Rb2SrHgCl6 (P21/c) by r²SCAN+rVV10 => electrons per atom (filled shells, Rb 4p) 6.0, band centre from the valence band top (filled shells, Rb 4p) -8.48 eV, electrons per atom (filled shells, Hg 5d) 10, band centre from the valence band top (filled shells, Hg 5d) -4.81 eV, electrons per atom (filled shells, Cl 3p) 5.7, band centre from the valence band top (filled shells, Cl 3p) -1.09 eV
Y2Ni2Zn15 (R-3m) by r2SCAN => electrons per atom (filled shells, Y 4d) 2.9, band centre from the Fermi level (filled shells, Y 4d) -2.13 eV, electrons per atom (filled shells, Ni 3d) 9.1, band centre from the Fermi level (filled shells, Ni 3d) -1.47 eV, electrons per atom (filled shells, Zn 3d) 10, band centre from the Fermi level (filled shells, Zn 3d) -7.72 eV
Ca5Cr3O12 (Pnma) by r²SCAN+U => electrons per atom (filled shells, Cr 3d) 4.0, band centre from the Fermi level (filled shells, Cr 3d) -4.85 eV, electrons per atom (filled shells, O 2p) 5.0, band centre from the Fermi level (filled shells, O 2p) -4.20 eV
ScB4 (P4/mbm) by r2SCAN => electrons per atom (filled shells, Sc 3d) 1.7, band centre from the Fermi level (filled shells, Sc 3d) -3.19 eV, electrons per atom (filled shells, B 2p) 2.5, band centre from the Fermi level (filled shells, B 2p) -5.58 eV
Ti2Ga3Al3 (Pmmm) by r2SCAN => electrons per atom (filled shells, Ti 3d) 3.2, band centre from the Fermi level (filled shells, Ti 3d) -2.21 eV, electrons per atom (filled shells, Ga 4s) 1.0, band centre from the Fermi level (filled shells, Ga 4s) -7.34 eV, electrons per atom (filled shells, Ga 4p) 2.3, band centre from the Fermi level (filled shells, Ga 4p) -4.40 eV
YAgW2O8 (C2/m) by r2SCAN => electrons per atom (filled shells, Ag 4d) 9.9, band centre from the valence band top (filled shells, Ag 4d) -1.10 eV, electrons per atom (filled shells, Y 4d) 1.1, band centre from the valence band top (filled shells, Y 4d) -3.71 eV, electrons per atom (filled shells, W 5d) 3.1, band centre from the valence band top (filled shells, W 5d) -4.63 eV
Sc2TeS (R3m) by r2SCAN => electrons per atom (filled shells, Sc 3d) 2.0, band centre from the Fermi level (filled shells, Sc 3d) -3.05 eV, electrons per atom (filled shells, Te 5s) 1.7, band centre from the Fermi level (filled shells, Te 5s) -12.49 eV, electrons per atom (filled shells, Te 5p) 4.6, band centre from the Fermi level (filled shells, Te 5p) -4.08 eV
YIr2Ga2 (P4/nmm) by r2SCAN => electrons per atom (filled shells, Ga 4p) 2.2, band centre from the Fermi level (filled shells, Ga 4p) -3.65 eV
BaZnAlF7 (P21/c) by r2SCAN => electrons per atom (filled shells, F 2p) 5.8, band centre from the valence band top (filled shells, F 2p) -2.40 eV
KFeRhS3 (P21/m) by r2SCAN => electrons per atom (filled shells, S 3p) 4.7, band centre from the valence band top (filled shells, S 3p) -3.96 eV
Zr3Ni2Rh2As4 (Pm) by r2SCAN => electrons per atom (filled shells, As 4s) 1.5, band centre from the Fermi level (filled shells, As 4s) -12.00 eV, electrons per atom (filled shells, As 4p) 3.7, band centre from the Fermi level (filled shells, As 4p) -4.21 eV
Na4Sc3SbSe8 (R-3m) by r2SCAN => electrons per atom (filled shells, Sc 3d) 1.6, electrons per atom (filled shells, Sb 5s) 1.9, band centre from the valence band top (filled shells, Sb 5s) -7.96 eV, electrons per atom (filled shells, Sb 5p) 2.3, electrons per atom (filled shells, Se 4p) 4.9, band centre from the valence band top (filled shells, Se 4p) -2.38 eV
Ho2Ru3Ge5 (Ibam) by r2SCAN => electrons per atom (filled shells, Ge 4p) 2.7, band centre from the Fermi level (filled shells, Ge 4p) -3.81 eV
LaNiSi (P-6m2) by r2SCAN => electrons per atom (filled shells, Si 3p) 3.1, band centre from the Fermi level (filled shells, Si 3p) -2.36 eV
SrZnTeO5 (C2/c) by r2SCAN => electrons per atom (filled shells, Zn 3d) 9.9, band centre from the valence band top (filled shells, Zn 3d) -4.07 eV, electrons per atom (filled shells, Te 5s) 0.7, band centre from the valence band top (filled shells, Te 5s) -9.59 eV, electrons per atom (filled shells, Te 5p) 1.2, band centre from the valence band top (filled shells, Te 5p) -5.42 eV
NiCu3 (Cmmm) by r2SCAN => electrons per atom (filled shells, Ni 3d) 9.0, band centre from the Fermi level (filled shells, Ni 3d) -1.42 eV, electrons per atom (filled shells, Cu 3d) 9.8, band centre from the Fermi level (filled shells, Cu 3d) -2.98 eV
Zr3ZnAl3Ge2 (P-62m) by r2SCAN => electrons per atom (filled shells, Zr 4d) 3.3, band centre from the Fermi level (filled shells, Zr 4d) -2.53 eV, electrons per atom (filled shells, Zn 3d) 9.9, band centre from the Fermi level (filled shells, Zn 3d) -8.53 eV, electrons per atom (filled shells, Al 3p) 2.3, band centre from the Fermi level (filled shells, Al 3p) -4.28 eV
C14H24Cl12MnN8Nb6 (Fm-3m) by r²SCAN+rVV10 => electrons per atom (filled shells, N 2p) 3.3, band centre from the valence band top (filled shells, N 2p) -5.02 eV, electrons per atom (filled shells, H 1s) 0.6, band centre from the valence band top (filled shells, H 1s) -6.81 eV, electrons per atom (filled shells, Cl 3p) 5.3, band centre from the valence band top (filled shells, Cl 3p) -5.10 eV
Na3Bi2MnSe6 (P-1) by r²SCAN+rVV10 => electrons per atom (filled shells, Bi 6s) 2.0, band centre from the valence band top (filled shells, Bi 6s) -10.17 eV, electrons per atom (filled shells, Bi 6p) 2.3, electrons per atom (filled shells, Mn 3d) 5.3, band centre from the valence band top (filled shells, Mn 3d) -3.26 eV, electrons per atom (filled shells, Se 4p) 4.8
Ba2H2O (Ibam) by r²SCAN+rVV10 => electrons per atom (filled shells, Ba 5p) 6.0, band centre from the valence band top (filled shells, Ba 5p) -11.06 eV, electrons per atom (filled shells, O 2p) 5.5, band centre from the valence band top (filled shells, O 2p) -0.87 eV, electrons per atom (filled shells, H 1s) 1.7, band centre from the valence band top (filled shells, H 1s) -0.77 eV
C18H20N2NiO4 (P-1) by r²SCAN+rVV10 => electrons per atom (filled shells, C 2p) 2.8, band centre from the valence band top (filled shells, C 2p) -5.57 eV, electrons per atom (filled shells, O 2p) 4.5, band centre from the valence band top (filled shells, O 2p) -5.45 eV
FeIn3Ti2O10 (P21) by r²SCAN+U => electrons per atom (filled shells, Fe 3d) 5.6, band centre from the valence band top (filled shells, Fe 3d) -5.58 eV, electrons per atom (filled shells, In 5s) 0.6, band centre from the valence band top (filled shells, In 5s) -4.87 eV, electrons per atom (filled shells, In 5p) 0.7, band centre from the valence band top (filled shells, In 5p) -3.28 eV
La2AgCuO2Te2 (P-4m2) by r2SCAN => electrons per atom (filled shells, Cu 3d) 9.9, band centre from the valence band top (filled shells, Cu 3d) -2.01 eV, electrons per atom (filled shells, O 2p) 4.7, band centre from the valence band top (filled shells, O 2p) -3.86 eV, electrons per atom (filled shells, Te 5s) 1.7, band centre from the valence band top (filled shells, Te 5s) -11.45 eV
V(PO4)F (C2/c) by r²SCAN+U => electrons per atom (filled shells, F 2p) 5.6, band centre from the valence band top (filled shells, F 2p) -4.50 eV